Simulation summary

trigonal SbSnTe in No. 156
functional: r2SCAN+rVV10
density: 6.40 g/cm³
energy above competing phases: 17 meV/atom
cohesive energy: 3.09 eV/atom